In7Sn5Bi (Cm) | DFT-r2SCAN | energy above hull (E_hull): 84 meV/atom | atomization energy per atom: 2.65 eV per atom | electronic DOS g(EF): 0.43 per eV per atom | bare linear specific-heat coefficient γb: 13.3 mJ/(mol K²) | ρ_calc: 7.28 g/cm3 | spin-orbit-corrected formation energy per atom: 0.071 eV per atom
Pd₇Fe₅ (C2/m, #12) | DFT-r2SCAN | energy above hull (E_hull): 34 meV/atom | atomization energy per atom: 4.44 eV per atom | electronic DOS g(EF): 0.63 per eV per atom | bare linear specific-heat coefficient γb: 17.8 mJ/(mol K²) | ρ_calc: 10.13 g/cm3
Ac₃Cu₂CmO₈ (P4mm, #99) | DFT-r2SCAN | energy above hull (E_hull): 33 meV/atom | atomization energy per atom: 5.98 eV per atom | electronic DOS g(EF): 0.25 per eV per atom | bare linear specific-heat coefficient γb: 0.71 ×10⁻⁴ k_B/K per atom | ρ_calc: 9.31 g/cm3 | total magnetic moment: 0.00 μB per formula unit
Pd₁₄MnNb (P4/mmm, #123) | DFT-r2SCAN | energy above hull (E_hull): 29 meV/atom | atomization energy per atom: 4.43 eV per atom | electronic DOS g(EF): 0.85 per eV per atom | bare linear specific-heat coefficient γb: 31.8 mJ/(mol K²) | ρ_calc: 11.32 g/cm3
α-Ti | DFT-r2SCAN | energy above hull (E_hull): 22 meV/atom | atomization energy per atom: 4.67 eV per atom | electronic DOS g(EF): 0.81 per eV per atom | bare linear specific-heat coefficient γb: 1.91 mJ/(mol K²) | ρ_calc: 4.59 g/cm3 [experiment: cohesive energy = 471 kJ/mol (heat of sublimation), Sommerfeld coefficient = 3.4 mJ/(mol K²) (low-temperature calorimetry), density = 4.508 g/cm³ (α (hcp), 298 K)]
YNa₂F₆ (P6̄2m, #189) | DFT-r2SCAN | energy above hull (E_hull): 70 meV/atom | atomization energy per atom: 4.55 eV per atom | electronic DOS g(EF): 0.83 per eV per atom | bare linear specific-heat coefficient γb: 17.73 mJ/(mol K²) | ρ_calc: 3.79 g/cm3
CaBaB₁₂ (Fm3̄m, #225) | DFT-r2SCAN | energy above hull (E_hull): 9 meV/atom | atomization energy per atom: 6.08 eV per atom | electronic DOS g(EF): 0.011 per eV per atom | bare linear specific-heat coefficient γb: 0.4 mJ/(mol K²) | ρ_calc: 3.43 g/cm3
GaCrRh₂ (I4/mmm, #139) | DFT-r2SCAN | energy above hull (E_hull): 0.0 meV/atom | atomization energy per atom: 4.80 eV per atom | electronic DOS g(EF): 0.42 per eV per atom | bare linear specific-heat coefficient γb: 3.96 mJ/(mol K²) | ρ_calc: 10.02 g/cm3
ZrNi15In4 (P4/mmm) | DFT-r2SCAN | energy above hull (E_hull): 60 meV/atom | atomization energy per atom: 4.37 eV per atom | electronic DOS g(EF): 0.69 per eV per atom | bare linear specific-heat coefficient γb: 32.6 mJ/(mol K²) | ρ_calc: 9.38 g/cm3
Al₂Pd₅La (Immm, #71) | DFT-r2SCAN | energy above hull (E_hull): 97 meV/atom | atomization energy per atom: 4.76 eV per atom | electronic DOS g(EF): 0.48 per eV per atom | bare linear specific-heat coefficient γb: 9.04 mJ/(mol K²) | ρ_calc: 8.54 g/cm3
NiSr₂SbN (P4/mmm, #123) | DFT-r2SCAN | energy above hull (E_hull): 65 meV/atom | atomization energy per atom: 3.91 eV per atom | electronic DOS g(EF): 0.32 per eV per atom | bare linear specific-heat coefficient γb: 3.80 mJ/(mol K²) | ρ_calc: 5.36 g/cm3 | spin-orbit-corrected formation energy per atom: -0.793 eV per atom
Sn₄InAg₁₅ (P4/mmm, #123) | DFT-r2SCAN | energy above hull (E_hull): 40 meV/atom | atomization energy per atom: 2.90 eV per atom | electronic DOS g(EF): 0.31 per eV per atom | bare linear specific-heat coefficient γb: 14.6 mJ/(mol K²) | ρ_calc: 9.77 g/cm3 | spin-orbit-corrected formation energy per atom: 0.029 eV per atom
In4Sb3P (Pmm2) | r2SCAN+rVV10 | energy above hull (E_hull): 25 meV/atom | atomization energy per atom: 3.03 eV per atom | electronic DOS g(EF): 0.001 per eV per atom | bare linear specific-heat coefficient γb: 0.024 mJ/(mol K²) | ρ_calc: 5.52 g/cm3 | spin-orbit-corrected formation energy per atom: -0.216 eV per atom
Ga₃V₄Ti₂C₃ (C2/c, #15) | DFT-r2SCAN | energy above hull (E_hull): 0.0 meV/atom | atomization energy per atom: 5.64 eV per atom | electronic DOS g(EF): 0.43 per eV per atom | bare linear specific-heat coefficient γb: 12.2 mJ/(mol K²) | ρ_calc: 6.14 g/cm3
Au₂PdLa₅ (Pbam, #55) | DFT-r2SCAN | energy above hull (E_hull): 52 meV/atom | atomization energy per atom: 4.46 eV per atom | electronic DOS g(EF): 1.07 per eV per atom | bare linear specific-heat coefficient γb: 20.24 mJ/(mol K²) | ρ_calc: 8.19 g/cm3 | spin-orbit-corrected formation energy per atom: -0.650 eV per atom
TaRh4Pt7 (P-1) | DFT-r2SCAN | energy above hull (E_hull): 55 meV/atom | atomization energy per atom: 6.07 eV per atom | electronic DOS g(EF): 1.23 per eV per atom | bare linear specific-heat coefficient γb: 34.7 mJ/(mol K²) | ρ_calc: 18.19 g/cm3 | spin-orbit-corrected formation energy per atom: -0.274 eV per atom